First-principles data

With r²SCAN+rVV10, we obtain for the 155Gd Mössbauer spectrum of GdOAt in P4/nmm a Gd Mössbauer isomer shift with respect to a source in SmPd₃ of 0.53 mm/s, a Gd Mössbauer quadrupole coupling constant e²qQ of 7.19 mm/s, a Gd-site V_zz of 16.3 ×10²¹ V/m² and a η_Q(Gd) of 0.00. Calculations on the 155Gd Mössbauer spectrum of CuGd₂CsSeS₃ in Cmcm with r²SCAN+rVV10 yield a Gd Mössbauer isomer shift with respect to a source in SmPd₃ of 0.54 mm/s, a Gd Mössbauer quadrupole coupling constant e²qQ of 1.59 mm/s, a Gd-site V_zz of 3.61 ×10²¹ V/m² and a η_Q(Gd) of 0.62. With DFT (r2SCAN), we obtain for the 155Gd Mössbauer spectrum of potassium gadolinium iron oxide (KGdFeO₃) in Cmcm a Gd Mössbauer isomer shift with respect to a source in SmPd₃ of 0.50 mm/s, a Gd Mössbauer quadrupole coupling constant e²qQ of 9.88 mm/s, a Gd-site V_zz of 22.5 ×10²¹ V/m² and a η_Q(Gd) of 0.22. Calculations on the 155Gd Mössbauer spectrum of LiTl2GdCl6 in P-1 with r²SCAN+rVV10 yield a Gd Mössbauer isomer shift with respect to a source in SmPd₃ of 0.51 mm/s, a Gd Mössbauer quadrupole coupling constant e²qQ of 0.73 mm/s, a Gd-site V_zz of 1.66 ×10²¹ V/m² and a η_Q(Gd) of 0.11. With DFT (r2SCAN), we obtain for the 155Gd Mössbauer spectrum of gadolinium zinc germanide (Gd₂Zn₆Ge₃) in P6̄2m a Gd Mössbauer isomer shift with respect to a source in SmPd₃ of 0.66 mm/s, a Gd Mössbauer quadrupole coupling constant e²qQ of -2.44 mm/s, a Gd-site V_zz of -5.55 ×10²¹ V/m² and a η_Q(Gd) of 0.00.